DFT results

crystal & symmetry & case & method & remark & result \\
\hline
Al₅Ga₄Ag & C2/m & - & r²SCAN & - & resistivity times mean free path along worst axis 10.4 ×10⁻¹⁶ Ω m² \\
V₆CS₂ & C2/m & - & r²SCAN & - & resistivity times mean free path along worst axis 18.6 ×10⁻¹⁶ Ω m² \\
CaTi2O5 & Pbam & Tb on Ca's site, in the growth that favours it most & r²SCAN with HSE06 band edges & further charges may be stable & formation energy with Fermi level in mid gap -1.93 eV \\
Re₂MoW₃C₆ & P-6 & - & r²SCAN & - & formation energy -0.10 eV/atom \\